Computed values

r2SCAN meta-GGA predicts that BeGa2GeN4 (space group Pmn21) (temperature: 300) has a largest principal value of the r2SCAN BTE lattice thermal conductivity tensor at 300 K of 70.88 W/(m·K), a mean κ<sub>lat</sub> at 300 K with no phonon–isotope scattering (r2SCAN phonon BTE) of 76.42 W/(m·K), a four-phonon scattering fraction for heat-carrying modes at 300 K from the Boltzmann transport equation with r2SCAN of 1.8 %, a phonon mean-free-path at a normalised accumulated thermal conductivity of 0.5 at 300 K (Peierls–Boltzmann equation, r²SCAN) of 271.0 nm, a lattice contribution to the thermal conductivity along a at 300 K (Boltzmann transport, r2SCAN functional) of 62.53 W/(m·K) and a lattice thermal cond. κ<sub>latt</sub> ∥ b (T = 300 K, r2SCAN, Boltzmann eq.) of 69.98 W/(m·K).
r2SCAN meta-GGA gives trigonal GeSi<sub>3</sub>O<sub>8</sub> (space group P3<sub>2</sub>21, trigonal) a largest principal value of the r2SCAN BTE lattice thermal conductivity tensor at 300 K of 6.92 W/(m·K).
r2SCAN meta-GGA predicts that orthorhombic RhAlMgO<sub>4</sub> (space group Imma, orthorhombic) (temperature: 300, grain: 20) has a largest principal value of the r2SCAN BTE lattice thermal conductivity tensor at 300 K of 52.67 W/(m·K), a mean κ<sub>lat</sub> at 300 K with no phonon–isotope scattering (r2SCAN phonon BTE) of 46.54 W/(m·K), a four-phonon scattering fraction for heat-carrying modes at 300 K from the Boltzmann transport equation with r2SCAN of 2.4 %, a phonon mean-free-path at a normalised accumulated thermal conductivity of 0.5 at 300 K (Peierls–Boltzmann equation, r²SCAN) of 158.6 nm, a lattice contribution to the thermal conductivity along a at 300 K (Boltzmann transport, r2SCAN functional) of 40.16 W/(m·K) and a lattice thermal cond. κ<sub>latt</sub> ∥ b (T = 300 K, r2SCAN, Boltzmann eq.) of 52.67 W/(m·K).
r2SCAN meta-GGA predicts that ZrOSe (space group P213) has a largest principal value of the r2SCAN BTE lattice thermal conductivity tensor at 300 K of 8.09 W/(m·K) and a relative increase in r²SCAN κ<sub>lat</sub> at T = 300 K on removing phonon-isotope scattering of 3.49 %.
r2SCAN meta-GGA predicts that La3AlO6 (space group Cmc21) has a largest principal value of the r2SCAN BTE lattice thermal conductivity tensor at 300 K of 4.10 W/(m·K).
r2SCAN meta-GGA gives spinel CdIn2O4 (space group Fd-3m) (temperature: 300) a largest principal value of the r2SCAN BTE lattice thermal conductivity tensor at 300 K of 16.56 W/(m·K), a mean κ<sub>lat</sub> at 300 K with no phonon–isotope scattering (r2SCAN phonon BTE) of 16.69 W/(m·K), a four-phonon scattering fraction for heat-carrying modes at 300 K from the Boltzmann transport equation with r2SCAN of 4.9 %, a phonon mean-free-path at a normalised accumulated thermal conductivity of 0.5 at 300 K (Peierls–Boltzmann equation, r²SCAN) of 168.9 nm, a lattice contribution to the thermal conductivity along a at 300 K (Boltzmann transport, r2SCAN functional) of 16.56 W/(m·K) and a lattice thermal cond. κ<sub>latt</sub> ∥ b (T = 300 K, r2SCAN, Boltzmann eq.) of 16.56 W/(m·K).